Simulation summary

Task: estimate the r²SCAN result for ZrGe2/Ge (001).
Answer: interfacial energy 1.04 J/m²

Q: What does r²SCAN give for a (1 0 1) slab of tetragonal Ga4V2Ca (I4/mmm) (4.0 Å thick)?
A: The density of states within about 0.2 eV of the Fermi energy is 0.878 states/eV per atom.